First-principles data

Compound  Space group  Functional  Volume of the conventional unit cell (Z = 1) [Å³]
SnNi$_{3}$N  #221  optB88-vdW  60.55